First-principles data

crystal; symmetry; case; theory; remark; a-axis lattice thermal conductivity of a single 100 nm grain [W/m·K]; single-grain lattice thermal conductivity κ_l (b axis, 100 nm grain) [W/m·K]; lattice thermal conductivity along the c axis within a single 100 nm grain [W/m·K]
tetragonal InAlMoO6; P42nm; temp. 600 K; DFT (r2SCAN); -; 3.6; 3.6; 2.8
rhombohedral BiMgCo3O8; R-3m; temp. 300 K; r2SCAN+U; -; 14; 14; 8.4
tetragonal ScIn(PO4)2; I-4m2; temp. 600 K; DFT (r2SCAN); -; 3.7; 3.7; 4.9
orthorhombic barium bromoiodide; Pnma; temp. 300 K; r2SCAN+rVV10; -; 0.97; 0.93; 1.0
orthorhombic Hf2ZrN4; Cmcm; temp. 300 K; DFT (r2SCAN); -; 16; 5.8; 5.6
triclinic Ca2MgFe(CO3)4; P-1; temp. 300 K; r2SCAN+U; -; 3.7; 3.1; 3.2
monoclinic gold(I) fluoride; P21/m; temp. 300 K; r2SCAN+rVV10; -; 1.8; 19; 2.6
monoclinic CuMoO3F2; P21/m; temp. 300 K; DFT (r2SCAN); -; 3.3; 2.0; 3.5
NdSF; P4/nmm; at 300 K; DFT (r2SCAN); -; 4.1; 4.1; 3.5
monoclinic SrMg3Si2; C2/m; temp. 300 K; DFT (r2SCAN); "metallic, and in good metals electrons carry most of the heat; the lattice part leaves out scattering by electrons, so may be too high"; 1.6; 1.9; 1.4
monoclinic LaMnO4; P21/c; temp. 300 K; r2SCAN+U; -; 2.2; 1.6; 1.9
monoclinic FeSbSe; P21/c; temp. 600 K; DFT (r2SCAN); -; 5.0; 5.0; 5.1